DFT results

r2SCAN+D4 run on Rh₂TeBr₅ (P1̄) finished: volume = 25.8 Å³/atom